{"compound": "ZnTa2O6", "space_group": "P42/mnm", "system": "electrons", "method": "r2SCAN+SOC", "S (900 K, doping 1e+18 cm⁻³) [μV K⁻¹]": -789, "S (900 K, doping 1e+19 cm⁻³) [μV K⁻¹]": -590, "S (900 K, doping 1e+20 cm⁻³) [μV K⁻¹]": -392, "S (900 K, doping 1e+21 cm⁻³) [μV K⁻¹]": -193}
{"compound": "orthorhombic ZnNaF3", "space_group": "Pnma, #62", "system": "positive charge carriers (holes)", "method": "HSE06+SOC", "S (300 K, doping 1e+18 cm⁻³) [μV K⁻¹]": 736, "S (300 K, doping 1e+19 cm⁻³) [μV K⁻¹]": 537, "S (300 K, doping 1e+20 cm⁻³) [μV K⁻¹]": 341, "S (300 K, doping 1e+21 cm⁻³) [μV K⁻¹]": 152}
{"compound": "KYP4O12", "space_group": "P21", "method": "DFT (r2SCAN)", "second-order elastic constant C44 [GPa]": 31.9, "second-order elastic constant C55 [GPa]": 54.1, "second-order elastic constant C66 [GPa]": 42.7, "second-order elastic constant C15 [GPa]": -8.6, "second-order elastic constant C25 [GPa]": -13.5, "second-order elastic constant C35 [GPa]": 3.0}
{"compound": "Co2MnSn", "space_group": "Fm-3m", "system": "(111) surface, ending in Co over Sn", "method": "DFT (r2SCAN)", "vacuum work function [eV]": 3.9}
{"compound": "cubic Na6O5AsI", "space_group": "F-43m, #216", "method": "DFT (r2SCAN)", "EFG tensor eigenvalue Vzz for Na [×10²¹ V/m²]": 2.33, "asymmetry parameter of the electric field gradient at Na": 0.33, "magnitude of CQ(Na) [MHz]": 5.87, "highest nuclear quadrupole resonance frequency of sodium [MHz]": 2.99, "EFG tensor eigenvalue Vzz for As [×10²¹ V/m²]": 0.00, "EFG tensor eigenvalue Vzz for I [×10²¹ V/m²]": 0.00}
{"compound": "orthorhombic Nb2MgS4", "space_group": "Pnnm, #58", "system": "at a temperature of 300 K", "method": "DFT (r2SCAN)", "a-axis lattice thermal conductivity of a single 100 nm grain [W m-1 K-1]": 10, "b-axis lattice thermal conductivity of a single 100 nm grain [W m-1 K-1]": 2.7, "intragranular κ_lat along the c axis (grain size 100 nm) [W m-1 K-1]": 13}
{"compound": "trigonal CaSr2S3", "space_group": "P-3m1, #164", "method": "r2SCAN and r2SCAN+rVV10", "wavenumber of the highest-lying longitudinal polar phonon [1/cm]": 320}
{"compound": "monoclinic Zn2Cd2SeS3", "space_group": "C2, #5", "method": "hybrid DFT (HSE06)", "calculated minimum direct band gap [eV]": 2.41}